compound	space group	case	method	remark	result	observed
TiNbMo6	P4/mmm	+4.5% shear strain between [110] and [001]	LDA (VWN)	-	density of states N(E) averaged over approximately EF ± 0.2 eV 0.613 states/eV per atom	-
silver tetracyanoborate	P-43m, #215	-	r²SCAN	-	formation energy per atom 0.30 eV atom⁻¹	-
MnHfO3	R-3, #148	-	r²SCAN+U	-	root-mean-square displacement of Mn along one axis at 298 K 0.081 Å; root-mean-square displacement of Hf along one axis at 298 K 0.064 Å; root-mean-square displacement of O along one axis at 298 K 0.079 Å	-
ordered Mg0.5Zn4.5Ag	P6/mmm, #191	-	r²SCAN	-	electric field gradient Vzz at Mg -0.21 ×10²¹ V/m²; quadrupole asymmetry parameter for magnesium 0.00; magnitude of CQ(Mg) 1.02 MHz; highest ν_NQR(Mg) 0.305 MHz; electric field gradient Vzz at Ag 3.60 ×10²¹ V/m²; quadrupole asymmetry parameter for silver 0.00	-
InGa3O6	P-1	Mg on Ga's site, site 2i at 0.42 0.69 0.82, in the growth that favours it most	r²SCAN with HSE06 band edges	-	formation energy (EF = Eg/2) 1.22 eV	-
lanthanum indium oxide	P6_3cm, #185	La diffusion via vacancies, ion charge: 3, path: the easiest	HSE06 on a learned potential's paths	-	activation barrier for hopping 2.60 eV	-
PbGe7	R3, #146	-	PET-OMat-S (machine-learned potential)	-	lowest optical phonon frequency at Γ (imaginary shown as negative) 40.89 1/cm	-
BaSc2Si3O10	P2_1/m, #11	F substituting for O, defect at 4f (0.15, 0.61, 0.49), synthesis conditions under which it forms most readily	r²SCAN with HSE06 band edges	further charges may be stable	formation energy (EF = Eg/2) 0.18 eV	-
ordered Na0.5K0.5H	R3m, #160	-	DD-RSH-CAM	-	theoretical minimum direct band gap 5.978 eV	-
C4H8N2O2Se	P-1, #2	-3% uniaxial deformation along [010]	PET-MAD-S 1.6+D3(BJ) (machine-learned potential)	-	average volume per atom 9.6 Å^3/atom	-
AlSb(110) (F-43m)/AgInSe2(101) (I-42d) heterointerface	-	-	r²SCAN+rVV10 with HSE06 band edges	-	VBO (AlSb relative to AgInSe2) 0.44 eV; CBO (AlSb relative to AgInSe2) 1.11 eV	-
Na2PbV2O7	R32, #155	-	HSE06	-	theoretical bandgap 4.21 eV	-
Ca(ClO4)2·4H2O	P-1, #2	-	HSE06	-	theoretical bandgap 7.69 eV	-
CoAuCu	P3m1	+3% biaxial strain in the (11-20) plane	EAM (force field)	-	strain energy 15.67 meV per atom; mean in-plane normal stress in the tension-positive convention 6.155 GPa	-
La2N2Se	C2/c, #15	-	r²SCAN	-	C46 -13.2 GPa	-
Hf3Fe8Si	R3m, #160	-	r²SCAN+SOC	-	total spin magnetisation (μ₀M_spin) 1.11 T	-
tricalcium tungstate	R-3, #148	-	HSE06	-	theoretical direct band gap 4.91 eV	-
AgAsS2	C2/c, #15	-	r²SCAN	-	electron effective mass at 8° from [101] 0.41 m₀; electron effective mass along the b axis 1.4 m₀; electron effective mass at 8° from [10−1] 3.0 m₀	-
BaSnMoO6	Pna2_1, #33	-	r²SCAN	-	magnetic moment 0.00 μB/atom	-
1T-platinum disulphide	P-3m1, #164	vacancy on the Pt sublattice, in the growth limit that most favours this defect	r²SCAN+rVV10 with HSE06 band edges	further charges may be stable	ΔEf(q = +2) with the Fermi energy at the VBM 2.78 eV; ΔEf(q = +1) with the Fermi energy at the VBM 3.19 eV; ΔEf(q = 0) with the Fermi energy at the VBM 2.87 eV; ΔEf(q = -1) with the Fermi energy at the VBM 3.76 eV; ΔEf(q = -2) with the Fermi energy at the VBM 4.61 eV; ΔEf(q = -3) with the Fermi energy at the VBM 5.84 eV	-
BaPt2GaSn	P4/nmm, #129	-	r²SCAN	-	electronic density of states at the Fermi level N(EF) 0.65 per eV per atom	-
HfZrTiTeO5	P1, #1	-	DD-RSH-CAM	-	theoretical minimum direct band gap 3.335 eV	-
Y8Sb4AsSe3	R-3m	-	r²SCAN+rVV10	-	volume-normalised absorption cross-section of a small spherical particle in water over 400–700 nm 12 μm²/μm³; volume-normalised absorption cross-section of a small spherical particle in water over 700–1350 nm 14 μm²/μm³	-
zinc-blende GaP	F-43m	-	vdW-DF2	-	bulk modulus K 61 GPa	bulk modulus = 91.43 GPa
rutile germanium oxide	-	-	SevenNet-l3i5 (machine-learned potential)	-	energy relative to the C2/m phase -32.49 meV per atom	-
sodium ethanedioate	P2_1/c, #14	-	r²SCAN	-	dNN(C–O) 1.25 Å; dNN(Na–O) 2.32 Å	-
Hf2MoTiN2	Amm2	-	r²SCAN	-	formation energy per atom -1.15 eV atom⁻¹	-
YMnFeSi2 (100) surface	I-4m2, #119	7.7 Å slab	mBEEF	-	density of states N(E) averaged over approximately EF ± 0.2 eV 0.503 states/eV per atom; spin polarization near the Fermi level -3.92 %; maximum site-projected spin moment 3.517 μ_B	-
Cs2NaAlH6	Fm-3m	-	PBEsol+D3(BJ)	doubtful: it includes the strain energy of another functional's geometry	formation energy per atom -0.35 eV atom⁻¹	-
gallium bismide	I4/m, #87	-	r²SCAN	-	average volume per atom 26.1 Å^3/atom	-
ZrO2	Pca21	N on O's site, site 4a at 0.13 0.43 0.36	HSE06	further charges may be stable	(+3/+2) thermodynamic transition level above the valence band edge 1.73 eV; (+3/+2) thermodynamic transition level below the conduction band edge 3.78 eV; (+2/+1) thermodynamic transition level above the valence band edge 1.79 eV; (+2/+1) thermodynamic transition level below the conduction band edge 3.72 eV; (+1/0) thermodynamic transition level above the valence band edge 1.98 eV; (+1/0) thermodynamic transition level below the conduction band edge 3.52 eV	-
V(BF4)2	C2/m, #12	-	r²SCAN+U+rVV10	-	μ0M 0.28 T	-